Simulation summary

We ran HSE06 on H in an interstitial position in HfSrO₃ (Pnma, #62) and found that its transition level above valence band (+1/-1) is 4.25 eV and its transition level below conduction band (+1/-1) is 1.61 eV.

We ran r²SCAN with HSE06 band edges on Cu vacancy in Cu2InAlS4 (I-4) (site 2c at 0 0.5 0.25) and found that its transition level above valence band (0/-1) is 0.14 eV and its transition level below conduction band (0/-1) is 1.92 eV.

We ran HSE06 on interstitial Se in Mg₃Se₂S (Cc, #9) and found that its transition level above valence band (+2/0) is 0.89 eV and its transition level below conduction band (+2/0) is 2.96 eV.

When a Nb-for-Mo substitution in Mo₃Bi₁₀O₂₄ (C2, #5) (Wyck. 4c, x/a = 0.13, y/b = 0.96, z/c = 0.93) is calculated with r²SCAN with HSE06 band edges, the transition level above valence band (0/-1) is 0.70 eV and the transition level below conduction band (0/-1) is 3.12 eV.

We ran r²SCAN with HSE06 band edges on a Fe-for-In substitution in chalcopyrite InAgS₂ (I-42d, #122) and found that its transition level above valence band (0/-1) is 1.39 eV and its transition level below conduction band (0/-1) is 0.08 eV.

When a Gd-for-In substitution in InAsS₃ (Cmc2₁, #36) is calculated with r²SCAN+rVV10 with HSE06 band edges (remark: 4f levels left out), the transition level above valence band (0/-2) is 1.42 eV and the transition level below conduction band (0/-2) is 0.08 eV.

When Cl on O's site in NdB3O6 (C2/c) (site 8f at 0.2 0.41 0.5) is calculated with HSE06 (remark: 4f levels left out), the transition level above valence band (+1/-1) is 4.92 eV and the transition level below conduction band (+1/-1) is 2.47 eV.

We ran HSE06 on a N-on-Ga antisite defect in Al₂GaN₃ (Cm, #8) (position 2a, x/a = 0, y/b = 0, z/c = 0) and found that its transition level above valence band (+2/+1) is 1.04 eV, its transition level below conduction band (+2/+1) is 3.64 eV, its transition level above valence band (+1/0) is 2.19 eV, its transition level below conduction band (+1/0) is 2.50 eV, its transition level above valence band (0/-1) is 2.87 eV and its transition level below conduction band (0/-1) is 1.81 eV.

When a Mg-for-In substitution in AlInN₂ (Pmc2₁, #26) is calculated with DD-RSH-CAM (remark: further charges may be stable), the transition level above valence band (0/-1) is 0.87 eV and the transition level below conduction band (0/-1) is 2.02 eV.

When N on F's site in Sr2NF (Fd-3m) is calculated with HSE06 (remark: further charges may be stable), the transition level above valence band (0/-1) is 0.63 eV, the transition level below conduction band (0/-1) is 1.82 eV, the transition level above valence band (-1/-2) is 1.22 eV and the transition level below conduction band (-1/-2) is 1.23 eV.

We ran HSE06 on Sb on Se's site in InSe3 (P1) (site 1a at 0.98 0.73 0.35) and found that its transition level above valence band (+1/-1) is 0.67 eV and its transition level below conduction band (+1/-1) is 0.74 eV.

We ran r²SCAN with HSE06 band edges on a N-for-S substitution in Ga₃LaCaS₇ (P2₁, #4) (position 2a, x/a = 0.3, y/b = 0.62, z/c = 0.73) (remark: further charges may be stable) and found that its transition level above valence band (0/-1) is 0.61 eV and its transition level below conduction band (0/-1) is 2.73 eV.

When interstitial Bi in V₂Bi₄O₁₁ (P-1, #2) is calculated with r²SCAN with HSE06 band edges (remark: further charges may be stable), the transition level above valence band (+3/+2) is 2.33 eV, the transition level above valence band (+2/+1) is 2.71 eV and the transition level below conduction band (+2/+1) is 0.59 eV.

When an O-for-N substitution in alpha-SrCN₂ (Wyck. 4c, x/a = 0.42, y/b = 0.25, z/c = 0.32) is calculated with HSE06, the transition level above valence band (+1/0) is 3.28 eV, the transition level below conduction band (+1/0) is 1.56 eV, the transition level above valence band (0/-1) is 3.41 eV and the transition level below conduction band (0/-1) is 1.43 eV.

When a Si-for-Sn substitution in tetragonal rutile SnO₂ is calculated with HSE06, the transition level above valence band (+2/+1) is 0.15 eV, the transition level below conduction band (+2/+1) is 2.69 eV, the transition level above valence band (+1/0) is 0.49 eV and the transition level below conduction band (+1/0) is 2.35 eV.

We ran HSE06 on H in an interstitial position in rhombohedral YOF (R-3m, #166) and found that its transition level above valence band (+1/-1) is 3.98 eV and its transition level below conduction band (+1/-1) is 2.66 eV.

We ran HSE06 on P on Si's site next to vanadium (V, which isn't a vacancy) on Si's site in 4H-SiC (P63mc) (remark: at or just beyond a band edge in HSE06) and found that its transition level above valence band (0/-1) is 3.22 eV and its transition level below conduction band (0/-1) is -0.08 eV.

We ran HSE06 on a Mn-for-Mg substitution in InMg₂LiSe₄ (Pmn2₁, #31) and found that its transition level above valence band (+1/0) is 0.02 eV and its transition level below conduction band (+1/0) is 3.09 eV.

We ran HSE06 on a S-for-As substitution in Ca₄As₃ (Pbam, #55) (lattice site 8i, frac. coords [0.16, 0.18, 0.23]) (remark: further charges may be stable) and found that its transition level above valence band (+1/0) is 1.04 eV and its transition level below conduction band (+1/0) is 0.08 eV.

We ran HSE06 on interstitial Ba in β-K2SO4-type Ba₂SiO₄ (remark: further charges may be stable) and found that its transition level above valence band (+2/+1) is 4.95 eV, its transition level below conduction band (+2/+1) is 1.47 eV, its transition level above valence band (+1/0) is 5.29 eV and its transition level below conduction band (+1/0) is 1.13 eV.

We ran HSE06 on Si vacancy in BeSiAsP (I212121) (remark: further charges may be stable) and found that its transition level above valence band (+2/+1) is 0.18 eV, its transition level below conduction band (+2/+1) is 1.34 eV, its transition level above valence band (+1/0) is 0.66 eV and its transition level below conduction band (+1/0) is 0.87 eV.

When the Ga-Al pair (Ga_{Hf}–Al_{Zr}) in ZrHfO₄ (Pc, #7) (compositionally ordered alloy) is calculated with PBE0 (remark: the host may rearrange around Al_Zr–Ga_Hf(0)), the transition level above valence band (0/-2) is 1.77 eV.

When interstitial H in 1T-ZrSe2 (P-3m1) is calculated with HSE06 (remark: further charges may be stable), the transition level above valence band (+1/-1) is 0.86 eV and the transition level below conduction band (+1/-1) is 0.11 eV.

We ran r²SCAN with HSE06 band edges on a La-for-Ca substitution in CaSr₂O₃ (P-3m1, #164) (remark: further charges may be stable) and found that its transition level above valence band (+1/0) is 4.84 eV and its transition level below conduction band (+1/0) is 0.03 eV.

We ran r²SCAN+rVV10 with HSE06 band edges on a N-for-Se substitution in SnCdAg₂Se₂S₂ (Fmm2, #42) and found that its transition level above valence band (0/-1) is 0.61 eV and its transition level below conduction band (0/-1) is 0.30 eV.

When a Cr-for-Si substitution in a-Na₂Si₂O₅ (mean of the individual site values) is calculated with HSE06 (remark: this method failed its lab check; a learned potential made the glass; HSE06 spreads holes too much in silica; the carrier often lies away from the defect), the transition level above valence band (+2/+1) is 0.09 eV and the transition level below conduction band (+2/+1) is 5.13 eV.

We ran DD-RSH-CAM on a Mg vacancy in MgBa₂C₆O₆N₆ (R-3, #148) (remark: further charges may be stable) and found that its transition level above valence band (-1/-2) is 1.74 eV and its transition level below conduction band (-1/-2) is 5.61 eV.

We ran r2SCAN on N in an interstitial position in a-Ta₂O₅ (mean of the individual site values) (remark: the same calculation in HSE06 failed its lab check; a learned potential made the glass) and found that its transition level above valence band (+1/0) is 1.65 eV, its transition level above valence band (0/-1) is 2.24 eV, its transition level above valence band (-1/-2) is 2.41 eV, its transition level above valence band (-2/-3) is 1.72 eV, its transition level above valence band (0/-2) is 2.33 eV and its transition level above valence band (-1/-3) is 2.07 eV.

We ran PBE0 on Sc on Zr's site in monoclinic ZrO2 (P21/c) and found that its transition level above valence band (0/-1) is 0.97 eV.

When a Cl-for-O substitution in PdCaP₂O₇ (Imma, #74) (Wyckoff 16j, x = 0.22, y = 0.14, z = 0.44) is calculated with HSE06, the transition level above valence band (+1/0) is 0.96 eV and the transition level below conduction band (+1/0) is 1.42 eV.

We ran DD-RSH-CAM on a N-for-S substitution in aktashite (Hg₃Cu₆As₄S₁₂) (Wyck. 9b, frac. coords. 0.11 0.34 0.72) and found that its transition level above valence band (0/-1) is 0.70 eV and its transition level below conduction band (0/-1) is 0.81 eV.

When interstitial Al in GaAlSb2 (I-42d) is calculated with HSE06, the transition level above valence band (+1/0) is 1.40 eV and the transition level below conduction band (+1/0) is 0.01 eV.